Compound & Symmetry & Theory & Remark & Result \\
\hline
full-Heusler VCo2Si & - & PET-OMat-S (machine-learned potential) & - & unit-cell volume 182.5 Å³; number of formula units Z 4 \\
orthorhombic Bi2SiO5 & Cmc2_1, no. 36 & r2SCAN & - & unit-cell volume (32 atoms) 447.0 Å³ \\
zinc-blende CdS & F-43m & PET-OMat-S (machine-learned potential) & - & unit-cell volume (8 atoms) 209.2 Å³ \\
BiF5 & I4/mcm & r2SCAN+D4 & - & unit-cell volume (24 atoms) 265.4 Å³ \\
Sn & Ia-3 & GFN1-xTB (tight binding) & - & unit-cell volume (16 atoms) 479.3 Å³ \\
MnNi7 & R-3m, no. 166 & r2SCAN & doubtful & unit-cell volume (hexagonal axes) 260.9 Å³; number of atoms in the cell 24 \\
Nb2Au & P4/nmm, no. 129 & LDA & - & unit-cell volume 102.3 Å³; number of atoms in the cell 6; volume per atom 17.04 Å³ \\
Mo2Al & P-3m1, no. 164 & PBEsol & - & unit-cell volume 45.19 Å³; number of atoms in the cell 3 \\
MnPt7Si2 & I4/mmm & MACE-MPA-0 (machine-learned potential) & - & unit-cell volume (Z = 2) 309.4 Å³; volume per atom 15.47 Å³ \\
Ga2TeSe2 & I4_1md, no. 109 & rev-vdW-DF2 & - & unit-cell volume 576.6 Å³; number of atoms in the cell 20 \\
wurtzite ZnTe & P63mc & PET-OMAD-S (machine-learned potential) & - & unit-cell volume 112.1 Å³; number of atoms in the cell 4 \\
Ag5Al3 & R3m, no. 160 & r2SCAN & - & unit-cell volume (hexagonal axes, 24 atoms) 400.0 Å³ \\
In2GeS & I-42d, no. 122 & HISS & - & unit-cell volume 435.9 Å³; number of atoms in the cell 16 \\
In3Al3P5Sb & Cm, no. 8 & r2SCAN & - & unit-cell volume 585.5 Å³; number of formula units Z 2; volume per atom 24.40 Å³ \\
CoB & Pnma & r2SCAN & - & unit-cell volume 60.40 Å³; number of formula units Z 4; volume per atom 7.550 Å³ \\
YBa2Ag3O6 & P4/mmm, no. 123 & PBEsol & - & unit-cell volume 199.3 Å³; number of atoms in the cell 12 \\
K4Pd2TeSe3 & Cm & r2SCAN & - & unit-cell volume 588.6 Å³; number of formula units Z 2 \\
ZrSiO4 & P321, no. 150 & r2SCAN & - & unit-cell volume (Z = 2) 243.1 Å³ \\
LiSiBO4 & I-4, no. 82 & PBE & - & unit-cell volume 135.8 Å³; number of formula units Z 2 \\
Cd3SbCl3 & Pm-3m & HSE06 & - & unit-cell volume 184.5 Å³; number of formula units Z 1 \\
MgTiSn & P4/nmm & r2SCAN & - & unit-cell volume 129.5 Å³; number of formula units Z 2 \\
Hf2ZrCoCu2Al3 & Amm2, no. 38 & PBEsol & - & unit-cell volume 282.5 Å³; number of atoms in the cell 18; volume per atom 15.70 Å³ \\
YMnAsO & P4/nmm, no. 129 & r2SCAN+rVV10 & - & unit-cell volume 174.8 Å³; number of formula units Z 2 \\
HgN2Br2 & C2/m & r2SCAN+rVV10 & - & unit-cell volume 274.9 Å³; number of formula units Z 2 \\
W2MoGe2Si4 & I4mm & PBEsol & - & unit-cell volume (18 atoms) 249.1 Å³ \\
La2RhIn8 & P4/mmm & r2SCAN & - & unit-cell volume (Z = 1) 277.9 Å³ \\
In3BN2P2 & P3m1, no. 156 & PBEsol & - & unit-cell volume (8 atoms) 134.5 Å³ \\
Zn3AsI3 & Cmc2_1, no. 36 & r2SCAN & - & unit-cell volume (Z = 4) 873.3 Å³ \\
FeIr3 & P4/mmm, no. 123 & r2SCAN & - & unit-cell volume 54.88 Å³; number of formula units Z 1 \\
SiSn & R-3m & SevenNet-l3i5 (machine-learned potential) & - & unit-cell volume (hexagonal axes) 325.7 Å³; number of atoms in the cell 12; volume per atom 27.15 Å³ \\
EuSe2 & I4/mcm & HSE06 & - & unit-cell volume (Z = 4) 324.0 Å³ \\
TiNbAl2 & Cmmm & r2SCAN & - & unit-cell volume (Z = 2) 130.9 Å³ \\